## Np(HPO<sub>3</sub>)<sub>2</sub> [C2/m], 237Np Mössbauer spectroscopy
r2SCAN+rVV10 results
δ<sub>IS</sub> (Np, rel. to NpAl<sub>2</sub>): -7 mm/s